Tm4Ir7Ge6 in Im-3m; r2SCAN meta-GGA; conventional cell volume: 569.2 Å³; number of formula units Z: 2
TiZrB2 in Amm2; r2SCAN+rVV10; conventional cell volume: 96.60 Å³; number of atoms in the cell: 8